Calculated properties

scheelite-type potassium pertechnetate(101) surface, K termination above O
functional: r²SCAN
mean of the two principal surface stresses (tension positive): 0.0 N/m

orthorhombic Y2AlSi2(121) surface (space group Immm), Y termination above Si
functional: r²SCAN
mean of the two principal surface stresses (tension positive): 1.2 N/m

Pd5ZnP (space group P4/mmm), (101) surface, ending in half a plane of Pd over Pd and Pd
functional: r²SCAN
mean of the two principal surface stresses (tension positive): 1.8 N/m

L21 Co2MnSn(110) surface, Co2MnSn termination above Co2MnSn
functional: r²SCAN
mean of the two principal surface stresses (tension positive): 0.7 N/m

tetragonal Pd5HgSe(101) surface (space group P4/mmm), half a plane of Pd termination above Pd and Pd
functional: r²SCAN
mean of the two principal surface stresses (tension positive): 0.1 N/m

orthorhombic K3Pt2O4(110) surface (space group Cmcm), 2 K termination above KO2
functional: r²SCAN
mean of the two principal surface stresses (tension positive): 0.3 N/m

La2Fe2S5 (space group Cmc21), (100) surface, ending in La2Fe2S5 over La2Fe2S5
functional: r²SCAN
mean of the two principal surface stresses (tension positive): 0.0 N/m

EuPdIn2 (space group Cmcm), (021) surface, ending in Eu over In
functional: r²SCAN
mean of the two principal surface stresses (tension positive): 1.0 N/m

monoclinic molybdenyl nitrate(100) surface (space group P2_1/c), O termination above ON
functional: r²SCAN+rVV10
mean of the two principal surface stresses (tension positive): -0.1 N/m

tetragonal BaCu9Ge4(110) surface (space group I4/mcm), half a plane of Ba termination above CuGe
functional: r²SCAN
mean of the two principal surface stresses (tension positive): 1.0 N/m

monoclinic barium tellurite(010) surface (space group P2_1/m), O termination above BaTeO
functional: r²SCAN
mean of the two principal surface stresses (tension positive): -0.5 N/m

CaZn5 (space group P6/mmm), (10-10) surface, ending in half a plane of CaZn over Zn
functional: r²SCAN
mean of the two principal surface stresses (tension positive): 0.8 N/m

A15 Ta3Au (space group Pm-3n), (211) surface, ending in Ta over TaAu
functional: r²SCAN
mean of the two principal surface stresses (tension positive): 2.0 N/m

NaAu(CN3S2)2·3H2O (space group P-1), (010) surface, ending in N over N and NH
functional: r²SCAN+rVV10
mean of the two principal surface stresses (tension positive): 0.0 N/m

YCoGe2 (space group Cmcm), (131) surface, ending in Co over Ge
functional: r²SCAN
mean of the two principal surface stresses (tension positive): 2.1 N/m

ZrMn6Ge6 (space group P6/mmm), (10-11) surface, ending in 2 Ge over 3 Mn
functional: r²SCAN
mean of the two principal surface stresses (tension positive): 0.8 N/m